DFT results

triclinic C5H9Al3FN2O12P3 (P-1, #2)
functional: r²SCAN+rVV10
electron mass (at 6° from b): 8.5 m_e
electron mass (at 11° from the normal to the ab plane): 45 m_e
electron mass (at 7° from the normal to the bc plane): 47 m_e

monoclinic Al7ScN8 (Cm, #8)
functional: DFT (r2SCAN)
electron mass (along b): 0.32 m_e
electron mass (normal to the ab plane): 0.32 m_e
electron mass (along a): 0.33 m_e

triclinic Zr2Ba5N6 (P-1, #2)
functional: DFT (r2SCAN)
electron mass (at 21° from [1−10]): 0.52 m_e
electron mass (at 17° from the normal to the bc plane): 0.66 m_e
electron mass (at 13° from c): 0.70 m_e

triclinic C13H14FeO5 (P-1, #2)
functional: r²SCAN+rVV10
electron mass (at 27° from the normal to the ac plane): 5.5 m_e
electron mass (at 4° from [111]): 8.9 m_e
electron mass (at 21° from the normal to the bc plane): 34 m_e

CaTi2O2(PO4)2 (Fdd2)
functional: DFT (r2SCAN)
electron mass (along c): 3.0 m_e
electron mass (along a): 3.8 m_e
electron mass (along b): 4.2 m_e

monoclinic InNiLa2O6 (P21/c, #14)
functional: r²SCAN+U
electron mass (along b): 0.74 m_e
electron mass (at 14° from a): 3.6 m_e
electron mass (at 14° from the normal to the ab plane): 11 m_e

monoclinic U2YTl3Te6 (C2/m, #12)
functional: r²SCAN+rVV10
electron mass (along b): 0.45 m_e
electron mass (along a): 0.46 m_e
electron mass (normal to the ab plane): 3.2 m_e

monoclinic W3Ba2O10 (C2/m, #12)
functional: r²SCAN+U
electron mass (at 23° from the normal to the bc plane): 1.7 m_e
electron mass (along b): 2.4 m_e
electron mass (at 23° from c): 2.7 m_e

orthorhombic PuSeBr (Pmmn, #59)
functional: r²SCAN+rVV10
electron mass (along b): 3.1 m_e
electron mass (along a): 8.8 m_e

rhombohedral Np3YTl4Se8 (R-3m, #166)
functional: r²SCAN+rVV10
electron mass (in the ab plane): 0.70 m_e
electron mass (along c): 3.4 m_e

monoclinic C14H10ClN3S2 (P21, #4)
functional: r²SCAN+rVV10
electron mass (along a): 2.2 m_e

monoclinic Mo4K5O14F (C2/c, #15)
functional: DFT (r2SCAN)
electron mass (at 2° from the normal to the ab plane): 9.1 m_e
electron mass (along b): 12 m_e
electron mass (at 2° from a): 18 m_e

rhombohedral PtTl3Li3O8 (R-3m, #166)
functional: DFT (r2SCAN)
electron mass (in the ab plane): 0.63 m_e
electron mass (along c): 0.49 m_e

Ba2RhO5 (Pnma)
functional: DFT (r2SCAN)
electron mass (along a): 5.1 m_e
electron mass (along c): 28 m_e
electron mass (along b): 36 m_e

monoclinic C7H7ClCuN (P21/c, #14)
functional: r²SCAN+rVV10
electron mass (at 5° from the normal to the ab plane): 6.9 m_e
electron mass (along b): 11 m_e
electron mass (at 5° from a): 14 m_e

orthorhombic La3NSe3 (Pnma, #62)
functional: r²SCAN+rVV10
electron mass (along b): 0.39 m_e
electron mass (along c): 0.75 m_e
electron mass (along a): 0.81 m_e

monoclinic ZrNpN2Te (P21/m, #11)
functional: DFT (r2SCAN)
electron mass (along b): 4.9 m_e
electron mass (at 14° from [10−1]): 5.4 m_e
electron mass (at 20° from [101]): 20 m_e

rhombohedral OsLa6NaI12 (R-3, #148)
functional: r²SCAN+rVV10
electron mass (in the ab plane): 25 m_e

monoclinic CoAsP (P21/c, #14)
functional: DFT (r2SCAN)
electron mass (at 7° from the normal to the ab plane): 0.72 m_e
electron mass (at 7° from a): 1.2 m_e
electron mass (along b): 3.2 m_e

Tl3CePm2S6 (C2/m)
functional: r²SCAN+rVV10
electron mass (at 8° from the normal to the bc plane): 4.2 m_e
electron mass (at 8° from c): 6.7 m_e
electron mass (along b): 8.5 m_e

triclinic C11H9ClN2O2 (P-1, #2)
functional: r²SCAN+rVV10
electron mass (at 4° from [011]): 1.3 m_e
electron mass (at 17° from the normal to the bc plane): 14 m_e
electron mass (at 15° from [11−1]): 19 m_e

beta-platinum(II) iodide
functional: r²SCAN+rVV10
electron mass (at 4° from [101]): 0.46 m_e
electron mass (along b): 0.57 m_e
electron mass (at 6° from [10−1]): 2.7 m_e

CaPb2UO6 (P21/c)
functional: DFT (r2SCAN)
electron mass (at 21° from [101]): 20 m_e
electron mass (along b): 23 m_e

monoclinic Mn2NbP12 (C2/c, #15)
functional: DFT (r2SCAN)
electron mass (at 7° from c): 0.64 m_e
electron mass (along b): 1.9 m_e
electron mass (at 7° from the normal to the bc plane): 3.8 m_e